Computed values

Q: What does r2SCAN+rVV10 give for Nb₂Te (space group P4/nmm)?
A: The (ρλ)_max (worst transport axis) is 34.2 ×10⁻¹⁶ Ω m².

Task: estimate the r2SCAN+rVV10 result for Ca₂ZnSbAs (space group P2₁/m).
Answer: Ca RMS displacement per axis at 298 K 0.122 Å, Zn RMS displacement per axis at 298 K 0.125 Å, Sb RMS displacement per axis at 298 K 0.114 Å and As RMS displacement per axis at 298 K 0.109 Å

Q: What does r2SCAN shifted to the HSE06 gap give for Rb₄IrO₄ (space group C2/m)?
A: The refractive index extrapolated to infinite wavelength is 1.86, the electronic contribution to the dielectric constant is 3.48, the optical constant n at 589 nm is 1.95, the birefringence in the long-wavelength limit is 0.255, the birefringence Δn at 589 nm is 0.321 and the energy at which direct absorption first reaches 1 per micrometre is 2.42 eV.

Q: What does r2SCAN give for K2Sn2Si2O7 (space group P-3m1) (at 600 K)?
A: The phonon thermal conductivity along the a axis is 2.4 W/(m K), the κL along b is 2.4 W/(m K) and the lattice part of the thermal conductivity along c is 1.1 W/(m K).

Q: What does r2SCAN+rVV10 give for ordered Hf₀.₅Ti₀.₅S₃ (space group Pm) (at 300 kelvin)?
A: The lattice heat conductivity is 8.1 W/(m K), the phonon thermal conductivity of the isotopically pure crystal is 8.2 W/(m K), the lattice thermal conductivity at a crystallite size of 100 nm is 5.0 W/(m K), the thermal diffusivity due to phonons is 4.4 mm²/s, the volumetric heat capacity at constant volume is 1.86 MJ/(m³ K) and the specific-heat-weighted anharmonic phonon linewidth in percent of frequency is 2.4.

Task: estimate the r2SCAN result for MnP-type molybdenum monoarsenide ((001) plane strained biaxially by -2%).
Answer: lattice parameter a 5.918 Å, unit-cell edge length b 3.313 Å, unit cell dimension c 6.484 Å, crystallographic density Dx 8.930 g/cm³, average nearest-neighbor distance 2.524 Å and distance from molybdenum to the closest atom in its first coordination shell 2.524 Å

Task: estimate the r2SCAN result for vanadium dihydride (VH₂) (space group I4/mmm).
Answer: plasma frequency ωp 3.97 eV, r.m.s. Fermi speed 3.08 ×10⁵ m/s, ρ·λ 10.4 ×10⁻¹⁶ Ω m², min. plasma freq. 3.92 eV, plasma frequency along the direction where it is highest 4.00 eV and ρλ product along the best axis 9.29 ×10⁻¹⁶ Ω m²

Q: What does r2SCAN give for B20 PdGa?
A: The Bader partial charge averaged over Pd sites is -0.55 e and the Bader partial charge averaged over Ga sites is 0.55 e.

Task: estimate the PBEsol result for HgMg₂ZnTe₄ (space group Pmm2).
Answer: E_form -0.5 eV per atom

Task: estimate the r2SCAN+rVV10 result for Cs₃TlCu₂Br₈ (space group P3̄m1).
Answer: cell volume per atom 35 Å^3/atom

Task: estimate the HSE06 result for Lu₈O₈H₇F (space group R3m) (P = 5 GPa).
Answer: calculated minimum direct energy gap 4.353 eV and hole conductivity effective mass (directional harmonic mean) 1.115 m_0

Task: estimate the r2SCAN with HSE06 band edges result for interstitial Ag in Ag2HfF6 (space group P-62m).
Answer: (1+/1−) CTL above the VBM 3.48 eV and (1+/1−) CTL below the CBM 1.09 eV

Task: estimate the r2SCAN result for Al6Sb4O15 (space group P3).
Answer: E_form -2.5 eV per atom

Q: What does r2SCAN give for SrGd₂O₄ (space group Pnma)?
A: The single-crystal elastic constant C11 is 137 GPa, the single-crystal elastic constant C12 is 73.1 GPa, the single-crystal elastic constant C13 is 46.6 GPa, the single-crystal elastic constant C22 is 261 GPa, the single-crystal elastic constant C23 is 86.4 GPa and the single-crystal elastic constant C33 is 207 GPa.

Task: estimate the r2SCAN result for NbPt₂ (space group Immm).
Answer: E_form -0.8 eV per atom

Q: What does r2SCAN+D3(BJ) give for HgPtCl₆ (space group C2/m)?
A: The hole conductivity effective mass (directional harmonic mean) is 1.791 m_0.

Q: What does HSE06 + SOC give for holes in BiCuZrS4 (space group Imma)?
A: The peak thermoelectric power factor per relaxation time at 300 K is 8.2 ×10¹⁰ W/(m K² s), the peak thermoelectric power factor per relaxation time at 600 K is 23 ×10¹⁰ W/(m K² s) and the peak thermoelectric power factor per relaxation time at 900 K is 37 ×10¹⁰ W/(m K² s).

Task: estimate the r2SCAN+rVV10 result for Ta₃WS₈ (space group Cm).
Answer: energy barrier for interlayer sliding 1.71 meV Å⁻² and barrier height for layer gliding (at the higher-barrier gap where there are two) 1.71 meV Å⁻²

Task: estimate the r2SCAN+rVV10 with HSE06 band edges result for the tin(100)–ML germanium monosulfide interface (remark: this method failed a lab check: a barrier's change between two contacts, against spectra).
Answer: electron Schottky barrier 1.077 eV and hole Schottky barrier 1.323 eV

Task: estimate the r2SCAN result for Ca₂MgPd₄Si₃ (space group P4̄m2).
Answer: real relative permittivity (n² − k²) at 633 nm -10 and imaginary dielectric function ε2(633 nm) 11

Task: estimate the r2SCAN result for V₃Cr₂Ru (space group P4/mmm).
Answer: Curie point temperature 1050 K, T_ord (mean field) 1650 K, Curie-Weiss temperature θCW -3260 K and magnon energy bandwidth 847 meV

Q: What does r2SCAN give for LaAc2NpO8 (space group P2/m)?
A: The density-of-states mass of conduction electrons is 11 m_0, the 300 K effective density of conduction-band states NC is 9.2e+20 per cm³, the energy separation to the next conduction band is 0.51 eV, the valence-band hole effective mass is 2.0 m_0, the valence band DOS mass is 4.8 m_0 and the effective density of states in the valence band at 300 K is 2.6e+20 per cm³.

Task: estimate the r2SCAN result for K₂Cu₃Zn(PO₄)₃F (space group P2₁/m).
Answer: E_form -2.0 eV per atom

Q: What does r2SCAN+rVV10 give for the (010) facet of silver(II) triflate (AgC₂S₂O₆F₆) (space group P1̄) (top layer O, then F, from the bulk band edges)?
A: The surface electron affinity χ is 7.4 eV.

Q: What does r2SCAN give for Y₁₂Ni₆Bi (space group Im3̄)?
A: The magnetic moment per atom is 0.1 μB/atom.

Q: What does r2SCAN give for Ti₄PtN₂ (space group Cmcm)?
A: The cell volume per atom is 13 Å^3/atom.

Q: What does r2SCAN give for the La₂PtAl₆Si₄ (0001) surface (space group R3̄m) (top layer Al, then Si)?
A: The E_vac − EF is 4.2 eV.

Q: What does r2SCAN give for La₂Ni₃ (space group Cmcm)?
A: The mean La Bader volume is 23.2 Å3 and the mean Ni Bader volume is 18.9 Å3.

Q: What does r2SCAN give for Sc₂Mg₅Al (space group Amm2)?
A: The real relative permittivity (n² − k²) at 633 nm is -9.0 and the imaginary dielectric function ε2(633 nm) is 19.

Q: What does r2SCAN+rVV10 give for Ba₂ThBe₂As₄ (space group C2/m)?
A: The effective mass of electrons is 0.33 m_0.

Q: What does r2SCAN give for the BaPt₄Cu (112̄1) surface (space group P6̄m2)?
A: The surface energy σ is 1.4 J/m².

Task: estimate the r2SCAN+U result for InMoO₄ (space group C2/c) (at 600 kelvin).
Answer: lattice heat conductivity 2.8 W/(m K), phonon thermal conductivity of the isotopically pure crystal 2.8 W/(m K), lattice thermal conductivity at a crystallite size of 100 nm 2.4 W/(m K), thermal diffusivity due to phonons 0.83 mm²/s, volumetric heat capacity at constant volume 3.32 MJ/(m³ K) and specific-heat-weighted anharmonic phonon linewidth in percent of frequency 5.7